{"compound": "ReAlGe", "space_group": "I4mm", "method": "r2SCAN meta-GGA", "electron effective mass [m₀]": 0.39}
{"compound": "Ca₂BiMnO₆", "space_group": "C2/m", "method": "r²SCAN+U", "electron effective mass [m₀]": 1.10}
{"compound": "In₃GaAl₂P₂As₄", "space_group": "P1", "method": "r2SCAN meta-GGA", "electron effective mass [m₀]": 0.09}
{"compound": "LiBeSb", "space_group": "R3m", "method": "HSE06 with spin-orbit coupling where it matters", "electron effective mass [m₀]": 0.41}
{"compound": "Ra(OH)Br", "space_group": "Pnma", "method": "r2SCAN meta-GGA", "electron effective mass [m₀]": 0.34}
{"compound": "sulfurous dichloride", "space_group": "P2₁/c", "system": "4 GPa", "method": "rev-vdW-DF2", "remark": "doubtful", "electron effective mass [m₀]": 1.35}
{"compound": "K₃Cd₂ZnF₉", "space_group": "P3̄m1", "method": "r2SCAN meta-GGA", "electron effective mass [m₀]": 0.48}
{"compound": "Tl₂UTe₂Br₂", "space_group": "P1̄", "method": "r²SCAN+rVV10", "electron effective mass [m₀]": 10.00}
{"compound": "Rb₃Dy₃US₈", "space_group": "R3̄m", "method": "r²SCAN+rVV10", "electron effective mass [m₀]": 4.70}
{"compound": "LiHgSeH", "space_group": "R3̄m", "method": "GGA-PBEsol", "electron effective mass [m₀]": 0.12}
{"compound": "CuC5N2H5I", "space_group": "P-1", "method": "r²SCAN+rVV10", "electron effective mass [m₀]": 3.00}
{"compound": "K2LiTbCl6", "space_group": "P21/c", "method": "r²SCAN+rVV10", "electron effective mass [m₀]": 7.70}
{"compound": "Cs3InI4", "space_group": "Cmmm", "method": "r²SCAN+rVV10", "electron effective mass [m₀]": 0.65}
{"compound": "PbPdP₂O₇", "space_group": "Pnma", "method": "r2SCAN meta-GGA", "electron effective mass [m₀]": 4.40}
{"compound": "carbon dioxide", "space_group": "Pnma", "system": "2 GPa", "method": "rev-vdW-DF2", "electron effective mass [m₀]": 0.90}
{"compound": "Cs₂NiCdH₆", "space_group": "Fm3̄m", "method": "r2SCAN meta-GGA", "electron effective mass [m₀]": 0.67}
{"compound": "TlPr(SeO4)2", "space_group": "R-3", "method": "r2SCAN meta-GGA", "electron effective mass [m₀]": 1.30}
{"compound": "Mg2Pt3O8", "space_group": "R-3m", "method": "r2SCAN meta-GGA", "electron effective mass [m₀]": 0.94}
{"compound": "KRbNa₂S₂", "space_group": "P4mm", "method": "GGA-PBEsol", "electron effective mass [m₀]": 0.28}
{"compound": "beta-quartz silicon dioxide", "system": "+0.8% [0001] uniaxial strain", "experiment": "SiO2 (amorphous): electron mass = 0.5 m_e (film, tunnelling effective mass, thermally grown thin oxide, Fowler-Nordheim tunnelling)", "method": "r2SCAN meta-GGA", "electron effective mass [m₀]": 0.52}
{"compound": "Ca₄GeTe₅", "space_group": "I4", "method": "r2SCAN meta-GGA", "remark": "doubtful", "electron effective mass [m₀]": 0.43}
{"compound": "C11H14N2O2", "space_group": "C2/c", "method": "r²SCAN+rVV10", "electron effective mass [m₀]": 11.00}
{"compound": "InUCl₆", "space_group": "R3̄", "method": "r²SCAN+U", "electron effective mass [m₀]": 26.00}
{"compound": "Cu₂ZnSiS₂Se₂", "space_group": "Fmm2", "system": "4 GPa", "method": "MS2", "electron effective mass [m₀]": 0.19}